Computed values

crystal & symmetry & case & method & adsorption energy of H2O on a metal or metalloid ion [eV] & adsorption energy of NH3 on a metal or metalloid ion [eV] & adsorption energy of H2O on a metal or metalloid ion less that of NH3 [eV] \\
\hline
BFe2GaO5 & Pbam, No. 55 & (0 0 1) facet & r2SCAN+U & -0.82 & -1.07 & 0.25 \\